Calculated properties

r²SCAN predicts that Na2Lu2B2TeO10 in P21/c has an elastic stiffness C11 of 186 GPa, an elastic stiffness C12 of 88.5 GPa, an elastic stiffness C13 of 65.3 GPa, an elastic stiffness C22 of 199 GPa, an elastic stiffness C23 of 68.9 GPa and an elastic stiffness C33 of 212 GPa.

r²SCAN predicts that La2Pt2Ga in Cmmm has an elastic stiffness C44 of 18.0 GPa, an elastic stiffness C55 of 44.5 GPa and an elastic stiffness C66 of 32.3 GPa.

r²SCAN gives YOsH5 in Cmcm an elastic stiffness C44 of 35.4 GPa, an elastic stiffness C55 of 43.4 GPa and an elastic stiffness C66 of 46.4 GPa.

r²SCAN predicts that LuYO2(O2) in Cm has an elastic stiffness C44 of 88.2 GPa, an elastic stiffness C55 of 99.2 GPa, an elastic stiffness C66 of 74.9 GPa, an elastic stiffness C15 of -48.1 GPa, an elastic stiffness C25 of 17.2 GPa and an elastic stiffness C35 of 8.5 GPa.

r²SCAN gives La2ScGe2 in Immm an elastic stiffness C44 of 45.7 GPa, an elastic stiffness C55 of 49.0 GPa and an elastic stiffness C66 of 56.2 GPa.

r²SCAN predicts that InF2 in C2/c has an elastic stiffness C46 of -2.3 GPa.

r²SCAN+rVV10 gives C14H16N14Zn in C2/m an elastic stiffness C11 of 26.2 GPa, an elastic stiffness C12 of 23.8 GPa, an elastic stiffness C13 of 13.2 GPa, an elastic stiffness C22 of 46.1 GPa, an elastic stiffness C23 of 12.4 GPa and an elastic stiffness C33 of 31.5 GPa.

r²SCAN gives TiTa3Nb in C2/m an elastic stiffness C44 of 45.9 GPa, an elastic stiffness C55 of 44.1 GPa, an elastic stiffness C66 of 49.6 GPa and an elastic stiffness C35 of -10.1 GPa.

r²SCAN+rVV10 gives C24H22Cl2N4O6 in P-1 an elastic stiffness C24 of 1.0 GPa, an elastic stiffness C25 of -1.8 GPa, an elastic stiffness C26 of -4.5 GPa, an elastic stiffness C34 of 2.1 GPa, an elastic stiffness C35 of 1.4 GPa and an elastic stiffness C36 of -4.1 GPa.

r²SCAN gives SrMnAl3 in Pm-3m an elastic stiffness C11 of 181 GPa, an elastic stiffness C12 of -8.4 GPa and an elastic stiffness C44 of 22.0 GPa.

r²SCAN+rVV10 predicts that C8H2Cu2N12O in C2/c has an elastic stiffness C46 of 5.9 GPa.

r²SCAN predicts that Sr2Ca3Pt2 in C2/m has an elastic stiffness C11 of 35.3 GPa, an elastic stiffness C12 of 27.4 GPa, an elastic stiffness C13 of 18.1 GPa, an elastic stiffness C22 of 63.0 GPa, an elastic stiffness C23 of 25.0 GPa and an elastic stiffness C33 of 48.0 GPa.

r²SCAN gives Sc4O3N in Pm-3m an elastic stiffness C11 of 430 GPa, an elastic stiffness C12 of 85.2 GPa and an elastic stiffness C44 of 119 GPa.

r²SCAN predicts that Cu2ZnTeO6 in C2/c has an elastic stiffness C46 of -1.2 GPa.

r²SCAN gives Ta2VPt3 in Pmma an elastic stiffness C44 of 93.4 GPa, an elastic stiffness C55 of 122 GPa and an elastic stiffness C66 of 91.4 GPa.

r²SCAN gives Ba2Pt6GeSi in C2/m an elastic stiffness C44 of 44.8 GPa, an elastic stiffness C55 of 25.6 GPa, an elastic stiffness C66 of 42.7 GPa, an elastic stiffness C15 of 3.9 GPa, an elastic stiffness C25 of -8.8 GPa and an elastic stiffness C35 of 7.1 GPa.